* cubic ordered Sc0.25Al0.75N [Pm-3m]: PET-OMAD-S (machine-learned potential) cell volume (8 atoms) 73.41 Å³, volume per atom 9.176 Å³